Simulation summary

crystal; space group; case; functional; remark; result
Co1 O4 Pu1; Cmmm; -; r2SCAN+U; -; atomic volume 12 Å3/atom
Hf1 O2; Pca21; Ti-Mg pair (Ti_{Hf}–Mg_{Hf}); PBE0; Mg_Hf–Ti_Hf(-4) may not be converged; (3-/4-) transition level above the valence band 5.96 eV
Ag1 Cu2 P1 S4; I-42m; at a temperature of 300 K; r2SCAN; -; "cubic anharmonic force as a percentage of the harmonic force at classical thermal displacements 22; 100 × τ_4ph⁻¹/τ_total⁻¹ for heat-carrying modes 26; coherences' conductivity κC as a percentage of total lattice thermal conductivity 15"
Pt1 Te5 V1; Cmcm; -; r2SCAN+rVV10; -; DOS at the Fermi level (SOC included) 0.38 per eV per atom
RuPt4; R-3m; -; r2SCAN; -; "crystal density 19.59 g/cm³; energy above the convex hull of competing phases 11 meV per atom; E_coh 5.81 eV atom⁻¹; total DOS at the Fermi energy 1.55 per eV per atom"
ordered Mg0.25Zn0.75Sb; P21; temperature: 900, bands: hse06, carriers: holes, doping: 19; phonons at Γ and the response to a field (r2SCAN); -; "static dielectric constant used in AMSET 25.6; effective polar optical phonon energy ħω_po 16 meV"
ScFe4Si2; Pnnm; -; r2SCAN; -; "elastic stiffness constant C11 196 GPa; elastic stiffness constant C12 114 GPa; elastic stiffness constant C13 115 GPa; elastic stiffness constant C22 220 GPa; elastic stiffness constant C23 62.0 GPa; elastic stiffness constant C33 254 GPa"
LaRuGe; P4/nmm; -; r2SCAN; -; "lanthanum phonon band centre 97 1/cm; ruthenium phonon band centre 160 1/cm; germanium phonon band centre 177 1/cm"